DFT results

Calculations on GaTaO4 [Pc, No. 7] with r2SCAN+rVV10 yield a magnetic moment per formula unit of 0.00 μB.

With HSE06+D3, we obtain for Ni2O(OH)2 [R-3m, No. 166] a magnetic moment per formula unit of 0.00 μB.

Calculations on LaTi2AlO6 [Pmn2_1, No. 31] with PBEsol (remark: another spin order may be lower) yield a magnetic moment per formula unit of 2.00 μB.

Calculations on NiCo3O8 [R-3m] with r2SCAN+U+rVV10 yield a magnetic moment per formula unit of 0.00 μB.

With r2SCAN+U, we obtain for Fe2O3 [Cmc2_1, No. 36] a magnetic moment per formula unit of 0.00 μB.

Calculations on Mn5Pt6Cu [Immm] with r2SCAN yield a magnetic moment per formula unit of 0.00 μB.

With r2SCAN, we obtain for Na2MnO2 [P-3m1] (remark: another spin order may be lower) a magnetic moment per formula unit of 4.28 μB.

With HSE06, we obtain for BaCuSiTe3 [Pc, No. 7] a magnetic moment per formula unit of 0.00 μB.

Calculations on SrY2S4 [Cmcm, No. 63] with r2SCAN yield a magnetic moment per formula unit of 0.00 μB.

With r2SCAN, we obtain for SrCu5Ge3 [Cmcm, No. 63] a magnetic moment per formula unit of 0.00 μB.

Calculations on LiSnBr3 [R-3c, No. 167] with r2SCAN+rVV10 yield a magnetic moment per formula unit of 0.00 μB.

With r2SCAN, we obtain for Sr3MnSnO6 [R-3c, No. 167] a magnetic moment per formula unit of 0.00 μB.

Calculations on Ti2AlGeSi2 [Amm2, No. 38] with r2SCAN yield a magnetic moment per formula unit of 0.00 μB.

With r2SCAN, we obtain for RbCaAlF6 [F-43m, No. 216] a magnetic moment per formula unit of 0.00 μB.

Calculations on Sr3Nb2O7 [P4_2/mnm, No. 136] with r2SCAN yield a magnetic moment per formula unit of 0.00 μB.

Calculations on NaI [P6_3/mmc, No. 194] with PBE yield a magnetic moment per formula unit of 0.00 μB.